Simulation summary

r2SCAN+rVV10 predicts that TlCdClF₂ (P4mm) has a gap slope with pressure of 67.9 meV/GPa, a calculated gap slope with log volume of -3.22 eV, a calculated least direct gap slope with log volume of -1.47 eV and a hydrostatic bulk modulus of 47.4 GPa.